Computed values

compound & functional & remark & result \\
\hline
NiSi$_{2}$ deposited on AlGaAs$_{2}$(001) & r2SCAN with HSE06 band edges & this method failed a lab check: a barrier's change between two contacts on one III–V crystal; this method failed a lab check: a barrier's change between two nitrides or other such compounds on Si or Ge & electron Schottky barrier 1.18 eV; hole Schottky barrier 0.559 eV \\
P$\bar{6}$m2 WC(10$\bar{1}$0) on a Fd$\bar{3}$m Ge(110) substrate, coincidence cell 4 & r2SCAN+rVV10 with HSE06 band edges & this method failed a lab check: a barrier's change between two metals on one substrate & electron Schottky barrier 0.208 eV; hole Schottky barrier 0.463 eV \\
Re deposited on Ga$_{2}$AsSb(110) & r2SCAN with HSE06 band edges & this method failed a lab check: a barrier's change between two contacts on one III–V crystal; this method failed a lab check: a barrier's change between two nitrides or other such compounds on Si or Ge & electron Schottky barrier 0.0210 eV; hole Schottky barrier 0.391 eV \\
Fm$\bar{3}$m Co$_{2}$FeAl(111) on an I$\bar{4}$2m Ag$_{2}$BaGeS$_{4}$(100) substrate & r2SCAN+rVV10 with HSE06 band edges & this method failed a lab check: a barrier's change between two metals on one substrate & electron Schottky barrier 1.04 eV; hole Schottky barrier 0.59 eV \\
R-3m PtCoO2(0001) on F-43m ZnS(111)A & r2SCAN+rVV10 with HSE06 band edges & this method failed a lab check: a barrier's change between two metals on one substrate & electron Schottky barrier 0.562 eV; hole Schottky barrier 2.84 eV \\
interface between Cu(111) and LiGaO$_{2}$(010) (β-NaFeO2 structure) & r2SCAN+rVV10 with HSE06 band edges & - & electron Schottky barrier 1.73 eV \\
P63/mmc Tb(0001) on P63/m Si3N4(0001), fit 2 & r2SCAN+rVV10 with HSE06 band edges & this method failed a lab check: a barrier's change between two metals on one substrate; 4f levels left out & electron Schottky barrier 3.85 eV; hole Schottky barrier 1.94 eV \\
1L WSi$_{2}$N$_{4}$ supported on Al(100) & r2SCAN+rVV10 with HSE06 band edges & this method failed a lab check: a barrier's change between two contacts, against spectra & electron Schottky barrier 1.248 eV; hole Schottky barrier 1.446 eV \\